First-principles data

Calculations on ordered Zr0.5Ti0.5Se2 in P2/m with r2SCAN+rVV10 yield an interlayer sliding barrier of 2.89 meV/Å^2 and a sliding barrier ΔE_slide (larger value if there are two inequivalent gaps) of 2.89 meV/Å^2.

With r2SCAN+D4, we obtain for tantalum(IV) selenide in P-62c an interlayer sliding barrier of 0.14 meV/Å^2 and a sliding barrier ΔE_slide (larger value if there are two inequivalent gaps) of 0.14 meV/Å^2.

Calculations on InAsTe3 in P21/m with r2SCAN+rVV10 yield an interlayer sliding barrier of 2.24 meV/Å^2.

Calculations on KCr2Te4 (potassium chromium telluride) in R-3m with r2SCAN+rVV10 yield an interlayer sliding barrier of 6.00 meV/Å^2 and a sliding barrier ΔE_slide (larger value if there are two inequivalent gaps) of 6.00 meV/Å^2.

With r2SCAN+D4, we obtain for Zr2PSe2 in R-3m an interlayer sliding barrier of 1.99 meV/Å^2 and a sliding barrier ΔE_slide (larger value if there are two inequivalent gaps) of 1.99 meV/Å^2.